r²SCAN with HSE06 band edges run on theta-Al2O3, beryllium dopant on an aluminum site, site multiplicity 4, Wyckoff letter i, coordinates 0.09, 0, 0.3 (remark: further charges may be stable) finished: ZPL (e⁻ capture at q = 0) = 4.61 eV, Franck–Condon shift for electron capture at charge 0 = 1.48 eV, mean phonon energy Eph for capture of an electron by the 0 charge state = 78 meV, lower limit of the Huang-Rhys parameter for electron capture at q = 0 = 19.0, classical CC-diagram barrier to nonradiative electron trapping by a defect of charge 0 = 1.65 eV, PL band maximum ħω_max for radiative capture of a CBM electron in charge state 0 = 3.13 eV
r²SCAN with HSE06 band edges run on Ag2ScInO4 [#164], oxygen vacancy, Wyckoff 2d, x = 1/3, y = 2/3, z = 0.08 (remark: further charges may be stable) finished: ZPL (e⁻ capture at q = +2) = 1.24 eV, Franck–Condon shift for electron capture at charge +2 = 0.41 eV, mean phonon energy Eph for capture of an electron by the +2 charge state = 44 meV, lower limit of the Huang-Rhys parameter for electron capture at q = +2 = 9.3, classical CC-diagram barrier to nonradiative electron trapping by a defect of charge +2 = 0.43 eV, PL band maximum ħω_max for radiative capture of a CBM electron in charge state +2 = 0.84 eV
r²SCAN+rVV10 with HSE06 band edges run on Rb2SrThS4 [#10], thorium-on-strontium antisite (remark: further charges may be stable) finished: ZPL for capture of a valence-band hole (initial charge state +1) = 2.55 eV, lattice relaxation energy for hole capture by the +1 charge state = 0.47 eV, avg. phonon energy (h⁺ capture at q = +1) = 27 meV, lower bound on the Huang–Rhys factor S for hole capture in charge state +1 = 17.1, ΔEb (classical, nonradiative hole capture, q = +1) = 2.30 eV, PL peak position for radiative hole capture by the +1 charge state = 2.08 eV
r²SCAN with HSE06 band edges run on Zn2SnSiP4 [#82], tin-on-zinc antisite, Wyckoff site 2a, x = 0, y = 0, z = 0 finished: ZPL for capture of a valence-band hole (initial charge state +1) = 1.45 eV, lattice relaxation energy for hole capture by the +1 charge state = 0.24 eV, avg. phonon energy (h⁺ capture at q = +1) = 34 meV, lower bound on the Huang–Rhys factor S for hole capture in charge state +1 = 7.0, ΔEb (classical, nonradiative hole capture, q = +1) = 1.52 eV, PL peak position for radiative hole capture by the +1 charge state = 1.21 eV
r²SCAN with HSE06 band edges run on YScO3 [#73], fluorine dopant on an oxygen site, Wyck. 16f, x/a = 0.11, y/b = 0.15, z/c = 0.87 finished: ZPL for capture of a valence-band hole (initial charge state 0) = 4.60 eV, lattice relaxation energy for hole capture by the 0 charge state = 1.20 eV, avg. phonon energy (h⁺ capture at q = 0) = 53 meV, lower bound on the Huang–Rhys factor S for hole capture in charge state 0 = 22.5, ΔEb (classical, nonradiative hole capture, q = 0) = 2.40 eV, PL peak position for radiative hole capture by the 0 charge state = 3.40 eV
r²SCAN with HSE06 band edges run on monoclinic InTaO4, titanium dopant on a tantalum site finished: ZPL (e⁻ capture at q = 0) = 4.19 eV
r²SCAN with HSE06 band edges run on La2ScAlO6 [#14], aluminum-on-scandium antisite finished: ZPL (e⁻ capture at q = +1) = 5.41 eV, Franck–Condon shift for electron capture at charge +1 = 0.89 eV, mean phonon energy Eph for capture of an electron by the +1 charge state = 58 meV, lower limit of the Huang-Rhys parameter for electron capture at q = +1 = 15.3, classical CC-diagram barrier to nonradiative electron trapping by a defect of charge +1 = 5.72 eV, PL band maximum ħω_max for radiative capture of a CBM electron in charge state +1 = 4.52 eV
r²SCAN+rVV10 with HSE06 band edges run on Al2SbAs [#122], antimony-on-aluminum antisite finished: ZPL for capture of a valence-band hole (initial charge state 0) = 0.97 eV, lattice relaxation energy for hole capture by the 0 charge state = 0.17 eV, avg. phonon energy (h⁺ capture at q = 0) = 24 meV, lower bound on the Huang–Rhys factor S for hole capture in charge state 0 = 7.3, ΔEb (classical, nonradiative hole capture, q = 0) = 0.90 eV, PL peak position for radiative hole capture by the 0 charge state = 0.79 eV
r²SCAN+rVV10 with HSE06 band edges run on MgZnTe2 [#115], tellurium-on-zinc antisite (remark: further charges may be stable) finished: ZPL for capture of a valence-band hole (initial charge state -2) = 1.55 eV, lattice relaxation energy for hole capture by the -2 charge state = 0.31 eV, avg. phonon energy (h⁺ capture at q = -2) = 19 meV, lower bound on the Huang–Rhys factor S for hole capture in charge state -2 = 16.8, ΔEb (classical, nonradiative hole capture, q = -2) = 1.22 eV, PL peak position for radiative hole capture by the -2 charge state = 1.24 eV
r²SCAN with HSE06 band edges run on Sr3GaN3 [#176], gallium self-interstitial (remark: further charges may be stable) finished: ZPL (e⁻ capture at q = +2) = 1.01 eV, Franck–Condon shift for electron capture at charge +2 = 0.28 eV, mean phonon energy Eph for capture of an electron by the +2 charge state = 46 meV, lower limit of the Huang-Rhys parameter for electron capture at q = +2 = 6.0, classical CC-diagram barrier to nonradiative electron trapping by a defect of charge +2 = 0.49 eV, PL band maximum ħω_max for radiative capture of a CBM electron in charge state +2 = 0.74 eV
r²SCAN with HSE06 band edges run on Ag2Ta4O11 [#167], silver-on-tantalum antisite, 6b position, fractional coordinates 0, 0, 0 finished: ZPL for capture of a valence-band hole (initial charge state -4) = 2.13 eV
r²SCAN with HSE06 band edges run on Ba3(VO)2(PO4)4 [#2], silicon dopant on a vanadium site finished: ZPL for capture of a valence-band hole (initial charge state -1) = 2.34 eV, lattice relaxation energy for hole capture by the -1 charge state = 1.24 eV, avg. phonon energy (h⁺ capture at q = -1) = 56 meV, lower bound on the Huang–Rhys factor S for hole capture in charge state -1 = 22.2, ΔEb (classical, nonradiative hole capture, q = -1) = 0.24 eV, PL peak position for radiative hole capture by the -1 charge state = 1.10 eV
r²SCAN with HSE06 band edges run on CdPdF6 [#148], yttrium dopant on a cadmium site (remark: further charges may be stable) finished: ZPL for capture of a valence-band hole (initial charge state 0) = 2.33 eV, lattice relaxation energy for hole capture by the 0 charge state = 0.97 eV, avg. phonon energy (h⁺ capture at q = 0) = 54 meV, lower bound on the Huang–Rhys factor S for hole capture in charge state 0 = 18.1, ΔEb (classical, nonradiative hole capture, q = 0) = 0.48 eV, PL peak position for radiative hole capture by the 0 charge state = 1.36 eV
r²SCAN with HSE06 band edges run on Lu6Ge4O17 [#13], germanium-on-lutetium antisite, Wyckoff position 4g (0.33, 0.41, 0.69) (remark: further charges may be stable) finished: ZPL for capture of a valence-band hole (initial charge state -1) = 3.28 eV, lattice relaxation energy for hole capture by the -1 charge state = 1.27 eV, avg. phonon energy (h⁺ capture at q = -1) = 55 meV, lower bound on the Huang–Rhys factor S for hole capture in charge state -1 = 22.8, ΔEb (classical, nonradiative hole capture, q = -1) = 0.80 eV, PL peak position for radiative hole capture by the -1 charge state = 2.02 eV
r²SCAN+rVV10 with HSE06 band edges run on WZ InP, oxygen dopant on a phosphorus site finished: ZPL for capture of a valence-band hole (initial charge state 0) = 1.04 eV, lattice relaxation energy for hole capture by the 0 charge state = 0.15 eV, avg. phonon energy (h⁺ capture at q = 0) = 27 meV, lower bound on the Huang–Rhys factor S for hole capture in charge state 0 = 5.5, ΔEb (classical, nonradiative hole capture, q = 0) = 1.35 eV, PL peak position for radiative hole capture by the 0 charge state = 0.89 eV
r²SCAN with HSE06 band edges run on GaAl3N4 [#31], magnesium dopant on a gallium site (remark: further charges may be stable) finished: ZPL (e⁻ capture at q = 0) = 4.05 eV, Franck–Condon shift for electron capture at charge 0 = 0.62 eV, mean phonon energy Eph for capture of an electron by the 0 charge state = 74 meV, lower limit of the Huang-Rhys parameter for electron capture at q = 0 = 8.3, classical CC-diagram barrier to nonradiative electron trapping by a defect of charge 0 = 4.78 eV, PL band maximum ħω_max for radiative capture of a CBM electron in charge state 0 = 3.43 eV
r²SCAN+rVV10 with HSE06 band edges run on CsSeCN [Pnma], interstitial H finished: ZPL (e⁻ capture at q = 0) = 2.67 eV, Franck–Condon shift for electron capture at charge 0 = 0.72 eV, mean phonon energy Eph for capture of an electron by the 0 charge state = 77 meV, classical CC-diagram barrier to nonradiative electron trapping by a defect of charge 0 = 1.31 eV, PL band maximum ħω_max for radiative capture of a CBM electron in charge state 0 = 1.95 eV, PL band width W(300 K) for electron capture by the 0 state = 0.59 eV
r²SCAN with HSE06 band edges run on MgS [#160], iron dopant on a magnesium site, Wyckoff site 3a, x = 0, y = 0, z = 0 finished: ZPL (e⁻ capture at q = +1) = 2.73 eV, Franck–Condon shift for electron capture at charge +1 = 0.48 eV, mean phonon energy Eph for capture of an electron by the +1 charge state = 41 meV, lower limit of the Huang-Rhys parameter for electron capture at q = +1 = 11.8, classical CC-diagram barrier to nonradiative electron trapping by a defect of charge +1 = 2.63 eV, PL band maximum ħω_max for radiative capture of a CBM electron in charge state +1 = 2.25 eV
r²SCAN+rVV10 with HSE06 band edges run on Zn2SnSe4 [#82], manganese dopant on a tin site finished: ZPL (e⁻ capture at q = 0) = 1.00 eV, Franck–Condon shift for electron capture at charge 0 = 0.24 eV, mean phonon energy Eph for capture of an electron by the 0 charge state = 19 meV, PL band maximum ħω_max for radiative capture of a CBM electron in charge state 0 = 0.76 eV
r²SCAN with HSE06 band edges run on AuAsO4 [#15], fluorine dopant on an oxygen site, Wyck. 8f, x/a = 0.02, y/b = 0.23, z/c = 0.07 finished: ZPL for capture of a valence-band hole (initial charge state 0) = 1.92 eV, lattice relaxation energy for hole capture by the 0 charge state = 0.93 eV, avg. phonon energy (h⁺ capture at q = 0) = 52 meV, lower bound on the Huang–Rhys factor S for hole capture in charge state 0 = 17.9, ΔEb (classical, nonradiative hole capture, q = 0) = 0.26 eV, PL peak position for radiative hole capture by the 0 charge state = 0.99 eV
HSE06 hybrid DFT run on Ta3N5 [Cmcm], interstitial Ta finished: ZPL for capture of a valence-band hole (initial charge state +4) = 1.58 eV, lattice relaxation energy for hole capture by the +4 charge state = 0.46 eV, PL peak position for radiative hole capture by the +4 charge state = 1.12 eV, spectral width of the emission at T = 300 K (h⁺ capture, initial q = +4) = 0.44 eV
r²SCAN with HSE06 band edges run on Ga3Al2P3S3 [#25], nitrogen dopant on a sulfur site, 2h site at (0.5, 0.34, 0.73) (remark: further charges may be stable) finished: ZPL (e⁻ capture at q = 0) = 1.88 eV, Franck–Condon shift for electron capture at charge 0 = 0.66 eV, mean phonon energy Eph for capture of an electron by the 0 charge state = 40 meV, lower limit of the Huang-Rhys parameter for electron capture at q = 0 = 16.6, classical CC-diagram barrier to nonradiative electron trapping by a defect of charge 0 = 0.57 eV, PL band maximum ħω_max for radiative capture of a CBM electron in charge state 0 = 1.22 eV
r²SCAN with HSE06 band edges run on BaAg2O2 [#141], europium dopant on a silver site (remark: further charges may be stable) finished: ZPL (e⁻ capture at q = +2) = 1.68 eV, Franck–Condon shift for electron capture at charge +2 = 0.55 eV, mean phonon energy Eph for capture of an electron by the +2 charge state = 50 meV, classical CC-diagram barrier to nonradiative electron trapping by a defect of charge +2 = 0.59 eV, PL band maximum ħω_max for radiative capture of a CBM electron in charge state +2 = 1.13 eV, PL band width W(300 K) for electron capture by the +2 state = 0.45 eV
r²SCAN with HSE06 band edges run on wurtz-kesterite Li2ZnSnSe4, copper dopant on a zinc site finished: ZPL (e⁻ capture at q = 0) = 1.44 eV, Franck–Condon shift for electron capture at charge 0 = 0.22 eV, mean phonon energy Eph for capture of an electron by the 0 charge state = 29 meV, lower limit of the Huang-Rhys parameter for electron capture at q = 0 = 7.5, classical CC-diagram barrier to nonradiative electron trapping by a defect of charge 0 = 1.70 eV, PL band maximum ħω_max for radiative capture of a CBM electron in charge state 0 = 1.22 eV